| formula | symmetry | functional | result |
|---|---|---|---|
| orthorhombic BaP2N4 | Imm2 | r2SCAN meta-GGA | ρ 4.57 g/cm^3; energy relative to competing phases 38 meV/atom; cohesion energy 5.00 eV atom⁻¹ |
| tetragonal LuIr2Be2 | I4/mmm | DFT (PBEsol) | ρ 13.38 g/cm^3; D(E_F) 0.36 per eV per atom |